Computed values

- Be4Te3Se in P-4m2: r²SCAN powder d_eff 4.97 pm/V, maximum SHG coefficient d for parallel pump and harmonic polarizations 6.79 pm/V, Miller's delta 0.028 pm/V
- CdC2H3PO3·H2O in Pmn2_1: r²SCAN powder d_eff 0.44 pm/V, maximum SHG coefficient d for parallel pump and harmonic polarizations 1.03 pm/V, Miller's delta 0.076 pm/V
- LaInGeS4 in P21: r²SCAN powder d_eff 9.63 pm/V, maximum SHG coefficient d for parallel pump and harmonic polarizations 16.1 pm/V, Miller's delta 0.059 pm/V
- BiTeI in P3m1: r²SCAN powder d_eff 61.6 pm/V, maximum SHG coefficient d for parallel pump and harmonic polarizations 92.0 pm/V, Miller's delta 0.072 pm/V